Computed values

DFT (r2SCAN) run on D022 Al₃Ta, Al-site Mg (MgAl) (site 1 of 2), substitution level 1/27 finished: substitution energy = 0.87 eV
BEEF-vdW run on La4Te7 [Cmm2], I substituting for Te (5-fold site), 1 in 21 (remark: doubtful: it includes the strain energy of another functional's geometry) finished: substitution energy = -0.02 eV
DFT (r2SCAN) run on Ba2Bi2O2Se3 [C2/m], Mg substituting for Bi, 1 in 6 finished: substitution energy = -0.70 eV
PET-OMat-S (machine-learned potential) run on trigonal H₃Np [#164], Np-site Y (YNp), substitution level 1/12 finished: substitution energy = -1.59 eV
DFT (r2SCAN) run on monoclinic Ag₈In₃Sr₃ [#12], In-site Sn (SnIn) (next to 6 Ag and 2 In), substitution level 1/6 finished: substitution energy = 0.10 eV
r²SCAN+D3(BJ) run on 2H-S₂Ta, Ta-site Mg (MgTa), substitution level 1/8 finished: substitution energy = 2.06 eV
r²SCAN+SOC run on Sr2IrAuC [P4/mmm], P substituting for C, 1 in 6 (remark: doubtful: it includes the strain energy of another functional's geometry) finished: substitution energy = -0.94 eV
DFT-PBEsol run on orthorhombic GeN₂Zn, Ge-site B (BGe), substitution level 1/8 finished: substitution energy = 0.88 eV
DFT (r2SCAN) run on Ga2PSb [P1], In substituting for Ga (site 4 of 6), 1 in 12 finished: substitution energy = 0.29 eV
DFT (LDA) run on orthorhombic Al₃Au₂Hf₂IrZr [#38], Zr-site Na (NaZr), substitution level 1/4 (remark: doubtful: it includes the strain energy of another functional's geometry) finished: substitution energy = 2.21 eV
DFT-PBEsol run on orthorhombic Ag₃Ba₂MgZn₄ [#21], Zn-site Ga (GaZn) (site 1 of 3), substitution level 1/12 finished: substitution energy = -0.30 eV
DFT-PBEsol run on orthorhombic Al₄PtRu₃ [#47], Al-site Zn (ZnAl) (next to 6 Al and 8 Ru), substitution level 1/16 finished: substitution energy = 1.66 eV
DFT (r2SCAN) run on Cu2HgGeS3Se [Cm], I substituting for Se, 1 in 4 (remark: doubtful) finished: substitution energy = 1.17 eV
PET-OMat-S (machine-learned potential) run on beta-NOTa, N-site Sb (SbN), substitution level 1/16 finished: substitution energy = 8.89 eV
r²SCAN+rVV10 run on C11b AlCr₂, Cr-site Au (AuCr), substitution level 1/18 finished: substitution energy = 0.42 eV
AM05 run on TlInBr3 [R3], Hg substituting for In (site 2 of 2), 1 in 6 (remark: doubtful: it includes the strain energy of another functional's geometry) finished: substitution energy = 1.01 eV
DFT (r2SCAN) run on monoclinic Cu₄Ir₃Pt [#12], Cu-site Au (AuCu) (next to 6 Cu and 6 Ir), substitution level 1/16 finished: substitution energy = 0.25 eV
r²SCAN+SOC run on tetragonal CuInSiTe₄ [#82], In-site Zn (ZnIn), substitution level 1/5 (remark: doubtful: it includes the strain energy of another functional's geometry) finished: substitution energy = 0.35 eV
r²SCAN+SOC run on TiPdGe [P31m], Nb substituting for Pd, 1 in 9 (remark: doubtful: it includes the strain energy of another functional's geometry) finished: substitution energy = 0.33 eV
optPBE-vdW run on triclinic MoNaO₂ [#2], Mo-site vanadium (site 2 of 2), substitution level 1/8 (remark: doubtful: it includes the strain energy of another functional's geometry) finished: substitution energy = -0.92 eV
PET-OMat-S (machine-learned potential) run on monoclinic Ca₂Pt₉Y [#12], Ca-site Sr (SrCa), substitution level 1/6 finished: substitution energy = 0.37 eV
GAM run on cubic Cu₄ScSn [#216], Cu-site Zn (ZnCu), substitution level 1/16 (remark: doubtful: it includes the strain energy of another functional's geometry) finished: substitution energy = 0.25 eV
DFT (r2SCAN) run on Fe2Co5Ge [Pbam], Si substituting for Ge, 1 in 4 finished: substitution energy = -0.88 eV
rMS-RPBEl run on cubic Ag₄O₄STe [#198], O-site As (AsO) (site 2 of 2), substitution level 1/16 (remark: doubtful: it includes the strain energy of another functional's geometry) finished: substitution energy = 3.02 eV